DFT results

formula & space group & method & cell volume V [Å³] & number of atoms in the cell & volume per atom [Å³] \\
\hline
Fe4 H3 O8 & #1 & r2SCAN+rVV10 & 132.0 & 15 & 8.800 \\